Computed values

amorphous Ta82Zr10Si8 oxide by r²SCAN+rVV10 (remark: a learned potential made the glass) → phonon entropy at room temperature 2.42 k_B per atom, ZPE 73.5 meV atom⁻¹
amorphous Si59Mg28Zr8Y5 oxynitride with 15% N by r²SCAN+rVV10 (remark: a learned potential made the glass) → phonon entropy at room temperature 1.77 k_B per atom, ZPE 93.1 meV atom⁻¹
Fe$_{55}$B$_{20}$Co$_{20}$Y$_{5}$ glass by r²SCAN (remark: a learned potential made the glass) → phonon entropy at room temperature 3.08 k_B per atom, ZPE 47.5 meV atom⁻¹
amorphous C$_{0.74}$H$_{0.26}$ (density 2.630 g/cm³) by r²SCAN+rVV10 (remark: a learned potential made the glass; the glass is under strong stress) → phonon entropy at room temperature 0.432 k_B per atom, ZPE 214 meV atom⁻¹
Fe$_{34}$Co$_{28}$P$_{24}$Si$_{14}$ glass by r²SCAN (remark: a learned potential made the glass) → phonon entropy at room temperature 3.10 k_B per atom, ZPE 45.2 meV atom⁻¹
amorphous Sn28Ga27In27Zn18 oxide by r²SCAN+rVV10 (remark: a learned potential made the glass) → phonon entropy at room temperature 2.51 k_B per atom, ZPE 65.4 meV atom⁻¹
amorphous Ta$_{2}$O$_{5}$-Nb$_{2}$O$_{5}$-Bi$_{2}$O$_{3}$-GeO$_{2}$ (molar ratio 55:15.3:9.9:19.8) by r²SCAN+rVV10 (remark: a learned potential made the glass) → phonon entropy at room temperature 2.51 k_B per atom, ZPE 70.5 meV atom⁻¹
Fe$_{41}$P$_{22}$Zr$_{19}$Co$_{18}$ glass by r²SCAN (remark: a learned potential made the glass) → phonon entropy at room temperature 3.50 k_B per atom, ZPE 39.0 meV atom⁻¹
amorphous SiO$_{2}$-HfO$_{2}$-Al$_{2}$O$_{3}$ (molar ratio 44.3:42:13.6) by r²SCAN+rVV10 (remark: a learned potential made the glass) → phonon entropy at room temperature 2.01 k_B per atom, ZPE 87.1 meV atom⁻¹
amorphous Ta50Bi34Ti16 oxide by r²SCAN+rVV10 (remark: a learned potential made the glass) → phonon entropy at room temperature 2.69 k_B per atom, ZPE 65.5 meV atom⁻¹
amorphous SiO$_{2}$-MgO (molar ratio 60:40) by r²SCAN+rVV10 (remark: a learned potential made the glass) → phonon entropy at room temperature 1.78 k_B per atom, ZPE 94.3 meV atom⁻¹
Co$_{88}$Zr$_{12}$ glass by r²SCAN (remark: a learned potential made the glass) → phonon entropy at room temperature 3.73 k_B per atom, ZPE 34.4 meV atom⁻¹
amorphous S$_{58}$As$_{37}$Ag$_{5}$ by r²SCAN+rVV10 (remark: a learned potential made the glass) → phonon entropy at room temperature 4.16 k_B per atom, ZPE 36.1 meV atom⁻¹
amorphous Se$_{48}$Ge$_{35}$As$_{17}$ by r²SCAN+rVV10 (remark: a learned potential made the glass) → phonon entropy at room temperature 4.73 k_B per atom, ZPE 27.8 meV atom⁻¹
amorphous Si67P28K5 oxide by r²SCAN+rVV10 (remark: a learned potential made the glass; the cells have voids) → phonon entropy at room temperature 1.80 k_B per atom, ZPE 104 meV atom⁻¹
amorphous ZnO-In$_{2}$O$_{3}$-SnO$_{2}$-MgO (molar ratio 40.9:13.6:25:20.5) by r²SCAN+rVV10 (remark: a learned potential made the glass) → phonon entropy at room temperature 2.56 k_B per atom, ZPE 63.1 meV atom⁻¹
amorphous ZrO$_{2}$-Y$_{2}$O$_{3}$ (molar ratio 81.7:18.3) by r²SCAN+rVV10 (remark: a learned potential made the glass) → phonon entropy at room temperature 2.36 k_B per atom, ZPE 65.4 meV atom⁻¹
amorphous Nb$_{2}$O$_{5}$-SiO$_{2}$-TiO$_{2}$ (molar ratio 40.8:49.3:9.9) by r²SCAN+rVV10 (remark: a learned potential made the glass) → phonon entropy at room temperature 2.13 k_B per atom, ZPE 82.7 meV atom⁻¹
amorphous Al$_{0.95}$Si$_{0.05}$O$_{1.05}$N$_{0.31}$ by r²SCAN+rVV10 (remark: a learned potential made the glass) → phonon entropy at room temperature 1.53 k_B per atom, ZPE 93.0 meV atom⁻¹
amorphous Si$_{0.79}$B$_{0.21}$O$_{1.43}$N$_{0.31}$ by r²SCAN+rVV10 (remark: a learned potential made the glass) → phonon entropy at room temperature 1.54 k_B per atom, ZPE 111 meV atom⁻¹
amorphous Si$_{0.58}$B$_{0.42}$O$_{0.77}$N$_{0.68}$ by r²SCAN+rVV10 (remark: a learned potential made the glass) → phonon entropy at room temperature 1.32 k_B per atom, ZPE 119 meV atom⁻¹
amorphous HfO$_{2}$-Al$_{2}$O$_{3}$-SiO$_{2}$ (molar ratio 80.9:9.3:9.8) by r²SCAN+rVV10 (remark: a learned potential made the glass) → phonon entropy at room temperature 2.24 k_B per atom, ZPE 74.5 meV atom⁻¹
amorphous C$_{47}$Si$_{53}$ (density 2.259 g/cm³) by r²SCAN+rVV10 (remark: a learned potential made the glass) → phonon entropy at room temperature 1.50 k_B per atom, ZPE 91.9 meV atom⁻¹
Mo$_{63}$Si$_{37}$ glass by r²SCAN (remark: a learned potential made the glass) → phonon entropy at room temperature 3.30 k_B per atom, ZPE 42.7 meV atom⁻¹
amorphous N$_{5}$Si$_{95}$ (density 2.297 g/cm³) by r²SCAN+rVV10 (remark: a learned potential made the glass) → phonon entropy at room temperature 2.41 k_B per atom, ZPE 61.5 meV atom⁻¹
amorphous TiO$_{2}$-doped GeO$_{2}$ (11 mol% TiO$_{2}$) by r²SCAN+rVV10 (remark: a learned potential made the glass) → phonon entropy at room temperature 2.33 k_B per atom, ZPE 78.7 meV atom⁻¹
amorphous TiO$_{2}$-WO$_{3}$-SiO$_{2}$-Nb$_{2}$O$_{5}$ (molar ratio 54.3:23.4:16:6.4) by r²SCAN+rVV10 (remark: a learned potential made the glass) → phonon entropy at room temperature 2.16 k_B per atom, ZPE 78.7 meV atom⁻¹
amorphous Se$_{45}$Si$_{31}$As$_{24}$ by r²SCAN+rVV10 (remark: a learned potential made the glass) → phonon entropy at room temperature 4.05 k_B per atom, ZPE 38.8 meV atom⁻¹
amorphous Si91H9 at 2.272 g/cm³ by r²SCAN+rVV10 (remark: a learned potential made the glass) → phonon entropy at room temperature 2.35 k_B per atom, ZPE 71.3 meV atom⁻¹
amorphous Si$_{0.78}$B$_{0.13}$Al$_{0.09}$O$_{0.4}$N$_{0.99}$ by r²SCAN+rVV10 (remark: a learned potential made the glass) → phonon entropy at room temperature 1.29 k_B per atom, ZPE 112 meV atom⁻¹